Calculated properties

At the r2SCAN+rVV10 with HSE06 band edges level, F-43m CdS(110) on P63/mmc MoSe2(0001) shows a valence band offset ΔEv (positive if lower in the substrate) of -1.05 eV and a conduction band offset ΔEc (positive if lower in the substrate) of -0.344 eV. At the r2SCAN+rVV10 with HSE06 band edges level, Pm-3m BaSnO3(100) on C2/m Al2O3(100) shows a valence band offset ΔEv (positive if lower in the substrate) of 0.363 eV and a conduction band offset ΔEc (positive if lower in the substrate) of -3.69 eV. At the r2SCAN+rVV10 with HSE06 band edges level, P4/nmm BiOCl(001) on P212121 As2O5(100) shows a valence band offset ΔEv (positive if lower in the substrate) of 0.362 eV and a conduction band offset ΔEc (positive if lower in the substrate) of -0.0646 eV. According to r2SCAN+rVV10 with HSE06 band edges, cubic PbS(100)/cubic InP(100) has a valence band offset ΔEv (positive if lower in the substrate) of 0.232 eV and a conduction band offset ΔEc (positive if lower in the substrate) of -0.707 eV. According to r2SCAN+rVV10 with HSE06 band edges, hexagonal LaBr3(11-20)/cubic BaS(100) has a valence band offset ΔEv (positive if lower in the substrate) of -2.60 eV and a conduction band offset ΔEc (positive if lower in the substrate) of -1.26 eV. At the r2SCAN+rVV10 with HSE06 band edges level, cubic InAs(110)/rock-salt MgO(100) shows a valence band offset ΔEv (positive if lower in the substrate) of 1.42 eV and a conduction band offset ΔEc (positive if lower in the substrate) of -4.99 eV. According to r2SCAN+rVV10 with HSE06 band edges, tetragonal ZnSnP2(110)/tetragonal CdSnP2(110) (remark: not checked against measurements) has a valence band offset ΔEv (positive if lower in the substrate) of 0.01 eV and a conduction band offset ΔEc (positive if lower in the substrate) of 0.53 eV. At the r2SCAN+rVV10 with HSE06 band edges level, Pnma SrCaSi(100) on I-42d SiO2(101) shows a valence band offset ΔEv (positive if lower in the substrate) of 5.60 eV and a conduction band offset ΔEc (positive if lower in the substrate) of -1.38 eV. According to r2SCAN+rVV10 with HSE06 band edges, tetragonal CuAlSe2(103)/hexagonal MoSe2(0001), fit 2 has a valence band offset ΔEv (positive if lower in the substrate) of -0.522 eV and a conduction band offset ΔEc (positive if lower in the substrate) of 0.386 eV. At the r2SCAN+rVV10 with HSE06 band edges level, hexagonal MoSe2(0001)/stannite Cu2CdGeTe4(110) shows a valence band offset ΔEv (positive if lower in the substrate) of -0.633 eV and a conduction band offset ΔEc (positive if lower in the substrate) of 0.243 eV. At the r2SCAN+rVV10 with HSE06 band edges level, zinc-blende AlSb(110)/rhombohedral CdCN2(01-12) shows a valence band offset ΔEv (positive if lower in the substrate) of 0.94 eV and a conduction band offset ΔEc (positive if lower in the substrate) of -1.10 eV. At the r2SCAN+rVV10 with HSE06 band edges level, hexagonal InGaO3(10-12)/cubic ScPtSb(110) shows a valence band offset ΔEv (positive if lower in the substrate) of -3.92 eV and a conduction band offset ΔEc (positive if lower in the substrate) of -1.40 eV. According to r2SCAN+rVV10 with HSE06 band edges, chalcopyrite AgInTe2(110)/tetragonal CdZnTe2(100) [zincblende (110)] (remark: not checked against measurements) has a valence band offset ΔEv (positive if lower in the substrate) of 0.19 eV and a conduction band offset ΔEc (positive if lower in the substrate) of -0.55 eV. At the r2SCAN+rVV10 with HSE06 band edges level, tetragonal PrOBr(001)/cubic InP(100) (remark: 4f levels left out) shows a valence band offset ΔEv (positive if lower in the substrate) of -2.49 eV and a conduction band offset ΔEc (positive if lower in the substrate) of 1.51 eV. At the r2SCAN+rVV10 with dielectric-dependent hybrid r2SCAN band edges level, I-42d CdSnAs2(110) on F-43m InP(110) (remark: not checked against measurements) shows a valence band offset ΔEv (positive if lower in the substrate) of 0.53 eV and a conduction band offset ΔEc (positive if lower in the substrate) of -0.82 eV. At the r2SCAN+rVV10 with HSE06 band edges level, cubic LiCl(100)/rhombohedral KPrO2(10-14), fit 2 (remark: 4f levels left out) shows a valence band offset ΔEv (positive if lower in the substrate) of -2.01 eV and a conduction band offset ΔEc (positive if lower in the substrate) of 0.857 eV.